Calculated properties

Ti2Cu (I4/mmm, #139) was studied in PET-MAD, by thermodynamic integration, where its melting point predicted by a universal machine-learning interatomic potential equals 1341 K, its latent heat of fusion (universal MLIP) equals 49.8 kJ/mol and its volume change on melting (universal potential) equals 1.7 %. Experiment gives it a melting point of 1005 °C (MoSi2 type, incongruent, peritectic).